DFT results

When the lithium zirconium nitride Li2ZrN2 (space group No. 164) is calculated with DFT-HSE06, the net magnetization is 0.00 μB/atom.
We ran r2SCAN+U on the barium iron oxide BaFeO4 (space group No. 141) and found that its net magnetization is 0.00 μB/atom.
We ran DFT-r2SCAN on RhRuO4 (space group Cmmm) and found that its net magnetization is 0.00 μB/atom.
We ran DFT-r2SCAN on intermetallic Na2MgIn4 (space group No. 166) and found that its net magnetization is 0.00 μB/atom.
When the hafnium gold carbide Hf2AuC (space group No. 194) is calculated with DFT-r2SCAN, the net magnetization is 0.00 μB/atom.
We ran DFT-r2SCAN on MnPd3Ge2 (space group Pnma) (remark: the magnetic order is undecided) and found that its net magnetization is 0.66 μB/atom.
We ran r2SCAN+rVV10 on TlSbO3 (space group P-31c) and found that its net magnetization is 0.00 μB/atom.
When the magnesium manganese oxide MgMn2O4 (space group No. 91) is calculated with DFT-r2SCAN (remark: the magnetic order is undecided), the net magnetization is 0.29 μB/atom. As measured, MgMn2O4 (phase not stated) has a saturation moment per atom of 0.029 μB (4.2 K, approximate).
When Co2B2O5 (space group No. 5) is calculated with r2SCAN+U, the net magnetization is 0.00 μB/atom.
We ran DFT-HSE06 on the barium bismuth aluminum oxide Ba2BiAlO6 (space group No. 225) and found that its net magnetization is 0.00 μB/atom.
We ran r2SCAN+rVV10 on the thallium calcium chloride TlCaCl3 (space group No. 62) and found that its net magnetization is 0.00 μB/atom.
When Pt3Te2Se4 (space group No. 12) is calculated with DFT-r2SCAN, the net magnetization is 0.00 μB/atom.
When the rubidium bismuth oxide Rb3BiO4 (space group No. 13) is calculated with DFT-PBE, the net magnetization is 0.00 μB/atom.
We ran r2SCAN+rVV10 on Ca2HfZrSb2 (space group P-4m2) and found that its net magnetization is 0.00 μB/atom.
When CsBTeS (space group No. 71) is calculated with r2SCAN+rVV10, the net magnetization is 0.00 μB/atom.
When intermetallic Ti15Ga2Sn3 (space group No. 160) is calculated with DFT-PBE, the net magnetization is 0.00 μB/atom.
We ran DFT-r2SCAN on the thallium silver beryllium telluride TlAgBe2Te4 (space group No. 82) and found that its net magnetization is 0.00 μB/atom.
We ran DFT-HSE06 on YCuW2O8 (space group P-1) and found that its net magnetization is 0.00 μB/atom.
We ran DFT-PBE on perovskite SmTaON2 (remark: 4f moments left out) and found that its net magnetization is 0.00 μB/atom.
When the zirconium cobalt silicide Zr3CoSi3 (space group No. 12) is calculated with DFT-r2SCAN, the net magnetization is 0.00 μB/atom.
When vacancy-ordered double perovskite Cs2TeI6 is calculated with r2SCAN+rVV10, the net magnetization is 0.00 μB/atom.
When the vanadium molybdenum oxide V4Mo2O13 (space group No. 12) is calculated with DFT-r2SCAN, the net magnetization is 0.32 μB/atom.
When the lanthanum cobalt iodide La7CoI12 (space group No. 2) is calculated with DFT-r2SCAN (remark: the magnetic order is undecided), the net magnetization is 0.05 μB/atom.
We ran DFT-r2SCAN on the thallium antimonide Tl3Sb (space group No. 167) and found that its net magnetization is 0.00 μB/atom.